Computed values

With r2SCAN+rVV10, we obtain for NaCl-type TmN(100) on top of tetragonal HgCdTe2(001) [zincblende (100)] a W_sep of 0.70 J/m², a shortest interfacial contact distance of 2.39 Å and a dipole-induced potential shift at the interface of -1.05 eV. With r²SCAN, we obtain for SrIrInGa (space group R3m) an average QTAIM charge of Sr of 1.39 e, an average QTAIM charge of Ir of -1.54 e, an average QTAIM charge of In of 0.01 e and an average QTAIM charge of Ga of 0.15 e.